DFT results

Within SevenNet-0+D3(BJ) (machine-learned potential), Se$_{5}$Te$_{3}$W$_{4}$ (space group #8) is found to have a cell volume V of 530.3 Å³ and a number of atoms in the cell of 24. Within GFN1-xTB (tight binding), Ge3C (space group P3m1) is found to have a unit-cell volume (8 atoms) of 147.1 Å³. Within PBE, CuLiS$_{3}$Zr (space group #63) is found to have a unit-cell volume (24 atoms) of 441.1 Å³ and a volume per atom of 18.38 Å³. Within PBEsol, Co$_{5}$W (space group #47) is found to have a unit cell volume (Z = 1) of 66.84 Å³ and a volume per atom of 11.14 Å³. Within PBEsol, PuRuB4 (space group Cmmm) (remark: not the ground state) is found to have a unit cell volume of 238.0 Å³, a number of formula units Z of 4 and a volume per atom of 9.917 Å³. C$_{5}$NbSi$_{3}$Ta (space group #156) was studied in LDA, where its volume of the unit cell equals 115.9 Å³ and its number of formula units Z equals 1. AlO$_{3}$Sc (space group #155) was studied in PBE, where its volume of the conventional unit cell (hexagonal axes, 30 atoms) equals 310.2 Å³. Al$_{2}$As$_{3}$In (space group #119) was studied in PET-OMat-S+D3(BJ) (machine-learned potential), where its cell volume V (12 atoms) equals 294.3 Å³. O$_{4}$SiZr (space group #150) was studied in PBE, where its unit cell volume equals 248.8 Å³, its number of atoms in the cell equals 12 and its volume per atom equals 20.73 Å³. Within r2SCAN+SOC, Y2HfAs3 (space group P-3m1) is found to have a unit cell volume (6 atoms) of 136.3 Å³ and a volume per atom of 22.71 Å³. Within r2SCAN, Au$_{2}$Ca$_{5}$Sb (space group #140) is found to have a unit-cell volume (32 atoms) of 923.2 Å³ and a volume per atom of 28.85 Å³. O$_{6}$V$_{2}$Zr (space group #8) was studied in r2SCAN+U, where its unit-cell volume equals 203.2 Å³ and its number of formula units Z equals 2. Within AM05, Na2Ga2SSe3 (space group C2) is found to have a unit-cell volume (16 atoms) of 411.2 Å³. Within r2SCAN+rVV10, Cs2PdBi2 (space group Cmcm) is found to have a volume of the unit cell (Z = 4) of 774.6 Å³. RbNaIn2F6 (space group Pc) was studied in r2SCAN+rVV10, where its volume of the conventional unit cell equals 319.8 Å³ and its number of atoms in the cell equals 20. Within PBEsol, As$_{2}$In$_{3}$P (space group #44) is found to have a unit cell volume of 326.7 Å³ and a number of formula units Z of 2. CuMnRbSe$_{2}$ (space group #119) was studied in r2SCAN, where its cell volume V (10 atoms) equals 240.3 Å³. Within PBEsol, NbTiSi4 (space group C2/m) is found to have a unit cell volume of 170.1 Å³ and a number of formula units Z of 2. Within rev-vdW-DF2, MnP$_{2}$Se$_{2}$ (space group #164) is found to have a volume of the unit cell of 98.28 Å³ and a number of formula units Z of 1. Within HSE06, Bi$_{3}$La$_{4}$Te (space group #13) is found to have a volume of the conventional unit cell (Z = 2) of 572.2 Å³ and a volume per atom of 35.76 Å³. PbZnS2 (space group P3m1) was studied in LDA, where its cell volume V (4 atoms) equals 98.14 Å³. Within SevenNet-0 (machine-learned potential), HgPb$_{2}$STe$_{2}$ (space group #139) is found to have a unit-cell volume of 393.3 Å³ and a number of formula units Z of 2. Within r2SCAN+rVV10, GeN$_{2}$Si (space group #156) is found to have a volume of the unit cell of 50.40 Å³, a number of atoms in the cell of 4 and a volume per atom of 12.60 Å³. Within r2SCAN+rVV10, GaSe (space group #139) is found to have a unit cell volume (8 atoms) of 161.2 Å³. O$_{3}$SiZn (space group #62) was studied in rigid-ion Morse (force field), where its unit cell volume (Z = 4) equals 171.2 Å³. Within PBEsol, Cd$_{3}$HgTe$_{4}$ (space group #221) is found to have a conventional cell volume of 216.0 Å³ and a number of atoms in the cell of 8. Within PBEsol, AtH$_{2}$Na$_{3}$ (space group #139) is found to have a unit-cell volume (12 atoms) of 248.4 Å³ and a volume per atom of 20.70 Å³. Within PET-OMAD-S (machine-learned potential), RhRu (space group #123) is found to have a conventional cell volume (2 atoms) of 26.80 Å³ and a volume per atom of 13.40 Å³. HfO$_{4}$Zr (space group #115) was studied in optB86b-vdW, where its unit-cell volume equals 66.83 Å³, its number of atoms in the cell equals 6 and its volume per atom equals 11.14 Å³. Within r2SCAN, C$_{3}$Ta$_{5}$ (space group #10) is found to have a cell volume V (32 atoms) of 421.1 Å³. BCo$_{2}$ (space group #140) was studied in r2SCAN, where its unit-cell volume (Z = 4) equals 103.1 Å³. Within HISS, V (space group #229) is found to have a cell volume V of 25.72 Å³ and a number of atoms in the cell of 2.